sudburyite (palladium antimonide) [No. 194]
functional: DFT-PBEsol
G: 33 GPa
Young's modulus: 91 GPa

tetragonal Al15Co17 [No. 123], (210) surface
functional: DFT-r2SCAN
specific surface energy: 2.56 J/m²

KFe2VCl8 [P-1]
functional: r2SCAN+U+rVV10
separation of the two highest valence bands in the VBM spin channel: 0.10 eV

tetragonal In4Zr4TiHf [No. 83]
functional: DFT-r2SCAN
E_form: -0.25 eV/atom